Calculated properties

[HSE] Cu5TeY (space group No. 123): cell volume = 127.2 Å³, number of atoms in the cell = 7, volume per atom = 18.17 Å³
[HSEsol] ordered YPd2Al0.5Ga1.5 (space group No. 38): unit-cell volume = 357.1 Å³, number of atoms in the cell = 20
[GGA-PBEsol] C4Cs4CuRh (space group No. 164): volume of the unit cell (Z = 1) = 275.7 Å³
[r2SCAN+rVV10] As2MgSn2 (space group No. 141): volume of the conventional unit cell = 580.0 Å³, number of atoms in the cell = 20, volume per atom = 29.00 Å³